[DFT-PBEsol] SrMgPd₂Zn (space group I4̄m2): wavenumber of the lowest-lying optical phonon at the Brillouin zone centre (negative if imaginary) = 91.71 cm-1, phonon-limited basal-plane resistivity at room temperature = 8.461 μΩ-cm, c-axis electron-phonon resistivity at room temperature = 10.71 μΩ-cm, electron-phonon coupling constant λ = 0.191, electron mean free path λ (300 K) = 18.38 nm
[optPBE-vdW] SnSe2 (space group R3m): wavenumber of the lowest-lying optical phonon at the Brillouin zone centre (negative if imaginary) = 53.03 cm-1
[DFT-PBEsol] CoIrGe2 (space group Pmn21), +1% uniaxial strain along [010]: wavenumber of the lowest-lying optical phonon at the Brillouin zone centre (negative if imaginary) = 80.53 cm-1
[Stillinger-Weber (force field)] Zn4S3Te (space group R3m): wavenumber of the lowest-lying optical phonon at the Brillouin zone centre (negative if imaginary) = 55.26 cm-1
[DFT-PBEsol] SrZrV2O8 (space group P-3m1): wavenumber of the lowest-lying optical phonon at the Brillouin zone centre (negative if imaginary) = -59.45 cm-1, mean electronic dielectric constant ε_∞ = 4.084, mean long-wavelength refractive index = 2.021, birefringence (n_e − n_o) = -0.106
[DFT-PBEsol] LaAgF₄ (space group P4/mmm): wavenumber of the lowest-lying optical phonon at the Brillouin zone centre (negative if imaginary) = 73.97 cm-1, mean electronic dielectric constant ε_∞ = 2.812, optical absorption threshold at 10 per micron = 5.777 eV, reflectance (589 nm) = 6.980 %, n at 589 nm = 1.718, optical constant k at λ = 589 nm = 0.000
[hybrid DFT (HSE06)] CsKPdGe₂ (space group P6̄m2), +1% isotropic strain within the (101̄0) plane: wavenumber of the lowest-lying optical phonon at the Brillouin zone centre (negative if imaginary) = 19.11 cm-1
[DFT-PBEsol] Pb₄SSe₂Te (space group P4/mmm): wavenumber of the lowest-lying optical phonon at the Brillouin zone centre (negative if imaginary) = -42.98 cm-1
[MACE-MPA-0 (machine-learned potential)] alpha-Pt₂Si, strained +5.4% in shear between [110] and [001] (remark: doubtful): wavenumber of the lowest-lying optical phonon at the Brillouin zone centre (negative if imaginary) = 148.2 cm-1
[HSE06+D3(BJ)] FeS (space group P4/nmm), ε_[100] = -1%, uniaxial: wavenumber of the lowest-lying optical phonon at the Brillouin zone centre (negative if imaginary) = 269.1 cm-1
[MACE-MPA-0 (machine-learned potential)] ordered Mg₀.₂Zn₀.₈ (space group I4/m): wavenumber of the lowest-lying optical phonon at the Brillouin zone centre (negative if imaginary) = 68.26 cm-1
[DFT-PBEsol] Hf₂Nb₂VN₅ (space group P3m1): wavenumber of the lowest-lying optical phonon at the Brillouin zone centre (negative if imaginary) = 78.54 cm-1, phonon-limited basal-plane resistivity at room temperature = 21.37 μΩ-cm, c-axis electron-phonon resistivity at room temperature = 215.2 μΩ-cm, electron-phonon coupling constant λ = 0.317, electron mean free path λ (300 K) = 7.162 nm
[DFT-PBEsol] ordered GaP₀.₇₅As₀.₂₅ (space group R3̄m): wavenumber of the lowest-lying optical phonon at the Brillouin zone centre (negative if imaginary) = 51.88 cm-1
[DFT (r2SCAN)] Co₄AgTi₅ (space group P4/mmm) (remark: doubtful): wavenumber of the lowest-lying optical phonon at the Brillouin zone centre (negative if imaginary) = 62.77 cm-1
[DFT (r2SCAN)] VWRhPt (space group Pmmm), strained +1.5% in shear between [100] and [001]: wavenumber of the lowest-lying optical phonon at the Brillouin zone centre (negative if imaginary) = 106.0 cm-1
[DFT (LDA)] AlB2-type ZrB2 (space group P6/mmm), +6.75% shear strain between [11-20] and [1-100]: wavenumber of the lowest-lying optical phonon at the Brillouin zone centre (negative if imaginary) = 438.7 cm-1